| Crystal | Space group | Theory | Remark | Result |
|---|---|---|---|---|
| MgZn3Bi2Sb2N8 | P1 | MACE-MPA-0+D3(BJ) (machine-learned potential) | doubtful: it relaxed to a cell whose proportions differ from the given one's by over 8% | cell volume 235.8 Å³; number of formula units Z 1 |
| TlIn₃Br₄ | Amm2 | optB86b-vdW | - | cell volume V 514.7 Å³; number of atoms in the cell 16; volume per atom 32.17 Å³ |
| HfRh | Pm-3m | LAK | - | conventional cell volume (2 atoms) 35.76 Å³; volume per atom 17.88 Å³ |
| NaBa₄Sb₃O₁₂ | Im-3m | DFT-HSE06 | - | unit cell volume (Z = 2) 569.2 Å³ |
| Hf₂ZrSe₆ | R-3 | PBE+D3(BJ) | - | cell volume (hexagonal axes) 656.1 Å³; number of formula units Z 3 |
| Na₇Fe₉O₁₈ | P-1 | r2SCAN+U+rVV10 | - | cell volume (Z = 1) 373.7 Å³ |
| La₂Ni₅B₄ | C2/m | DFT-r2SCAN | - | cell volume V (22 atoms) 277.9 Å³; volume per atom 12.63 Å³ |
| HfTi₃Zn₂ | P4mm | PET-OMat-S (machine-learned potential) | - | volume of the unit cell 103.1 Å³; number of atoms in the cell 6 |
| Suzuki-type Li₆MgCl₈ | - | DFT-PBEsol | - | cell volume (Z = 4) 1052 Å³ |
| KOsBeH₇ | C2 | DFT-r2SCAN | - | unit cell volume (20 atoms) 193.8 Å³; volume per atom 9.690 Å³ |
| Ti₂MoCr | Fm-3m | DFT-PBEsol | not the ground state | unit cell volume (Z = 4) 234.0 Å³ |
| ZrNbSe₃Te | Pm | rVV10 | - | unit cell volume (12 atoms) 305.2 Å³; volume per atom 25.43 Å³ |
| Ti₂Mn₂RhIrAl₂ | P-4m2 | DFT-r2SCAN | - | unit cell volume 110.6 Å³; number of formula units Z 1 |
| Li₂MnTe₂ | P-3m1 | DFT-r2SCAN | - | volume of the unit cell (Z = 1) 117.6 Å³; volume per atom 23.52 Å³ |
| CdHg5SeS5 | Pm | DFT-PBE | - | unit cell volume (12 atoms) 328.2 Å³ |
| BaMgAu2V2O8 | P-3 | SCAN+rVV10 | - | cell volume V (14 atoms) 189.0 Å³ |
| Al₆P₂As₃Sb | Cm | DFT-r2SCAN | - | cell volume V 552.4 Å³; number of atoms in the cell 24; volume per atom 23.02 Å³ |
| Cr₂VO₆ | P4₂/mnm | r2SCAN+U | - | volume of the conventional unit cell (Z = 2) 173.3 Å³; volume per atom 9.630 Å³ |
| LaFe₃Sn₂ | P6/mmm | PET-OMat-S (machine-learned potential) | - | conventional cell volume 115.3 Å³; number of formula units Z 1 |
| SrCaNCl | P6₃mc | r2SCAN+D4 | - | unit-cell volume 166.1 Å³; number of formula units Z 2; volume per atom 20.77 Å³ |
| LaAuTe₂ | Pnnm | DFT-PBEsol | - | unit cell volume 263.0 Å³; number of atoms in the cell 8 |
| LaCo₂SiGe | I4mm | DFT-HSE06 | - | unit cell volume (Z = 2) 162.3 Å³ |
| BaNb₇O₉ | P4/mmm | DFT-r2SCAN | - | unit-cell volume (Z = 1) 219.6 Å³ |
| TaNb₄C₅ | C2/m | DFT-PBE | - | unit cell volume 224.1 Å³; number of atoms in the cell 20; volume per atom 11.20 Å³ |
| GdY₃Au₄ | Pm | DFT-r2SCAN | - | unit-cell volume (8 atoms) 191.8 Å³ |
| BaVMnP₂ | C2 | MACE-MPA-0 (machine-learned potential) | - | unit cell volume 594.7 Å³; number of formula units Z 6 |
| Ta₁₁Au₂C₉ | R3m | DFT-r2SCAN | - | unit cell volume (hexagonal axes, Z = 3) 823.0 Å³ |
| Sc₂Cu₃Zn | P-3m1 | DFT-PBEsol | - | cell volume V 90.21 Å³; number of atoms in the cell 6 |
| BaV₂WO₆ | P-62m | DFT-r2SCAN | - | cell volume V (Z = 1) 132.2 Å³ |
| MgZrBi | P4/nmm | DFT-PBEsol | - | unit cell volume (6 atoms) 143.0 Å³ |
| Rb₃AcBr₆ | P2₁/c | r2SCAN+rVV10 | - | unit cell volume (20 atoms) 815.6 Å³ |
| MoCoPt₂ | Cmcm | DFT-r2SCAN | - | unit cell volume 228.2 Å³; number of atoms in the cell 16 |